DFT results

| Formula | Space group | Functional | Result |
|---|---|---|---|
| RbCd4P2As | P4/mmm | r²SCAN+SOC | unit cell volume (Z = 1) 209.7 Å³ |
| Ag3ScLuLa | I4/mmm | HSE06 | volume of the conventional unit cell 565.0 Å³; number of formula units Z 4; volume per atom 23.54 Å³ |
| Bi3AuNi | P2_1/m | MACE-MPA-0 (machine-learned potential) | unit cell volume 256.4 Å³; number of formula units Z 2 |
| Al2Ru | Fddd | LAK | conventional cell volume (Z = 8) 336.1 Å³ |
| In2Al2BP5 | Cm | PBE | unit cell volume (20 atoms) 413.3 Å³ |
| monoclinic strontium zinc tungstate | - | r2SCAN | unit cell volume (20 atoms) 250.0 Å³; volume per atom 12.50 Å³ |
| InTaTiC | P-6m2 | HSE06 | unit-cell volume (Z = 2) 120.1 Å³; volume per atom 15.02 Å³ |
| W7Ge | Im-3m | r2SCAN | unit cell volume (Z = 2) 251.4 Å³; volume per atom 15.71 Å³ |
| Cu2InRbO4 | Amm2 | PBE+D3 | volume of the unit cell 231.8 Å³; number of formula units Z 2 |
| Mg4ZnO5 | Immm | SevenNet-l3i5+D3(BJ) (machine-learned potential) | unit cell volume 188.9 Å³; number of formula units Z 2 |
| Pb3MgS4 | C2/m | PBEsol | unit cell volume 378.9 Å³; number of formula units Z 2; volume per atom 23.68 Å³ |
| AlCuPt2 | I4/mmm | r2SCAN | volume of the conventional unit cell (8 atoms) 110.2 Å³; volume per atom 13.77 Å³ |